Simulation summary

Cs2Zn5(HPO4)6·4H2O (P-1) was studied in r²SCAN+rVV10, where its average Cs Bader charge equals 0.92 e, its average Zn Bader charge equals 1.42 e, its average H Bader charge equals 0.64 e, its average P Bader charge equals 3.88 e and its average O Bader charge equals -1.47 e.
MgHfNb2N4 (P2/m) was studied in r2SCAN meta-GGA, where its Hf 5d partial density of states at the Fermi level per eV per Hf atom equals 0.19, its Nb 4d partial density of states at the Fermi level per eV per Nb atom equals 0.95 and its N 2p partial density of states at the Fermi level per eV per N atom equals 0.14.